DFT results

BeMgZn2S4 (P-42m), -1.5% biaxial strain in the (100) plane
functional: AM05
calculated electronic band gap: 2.91 eV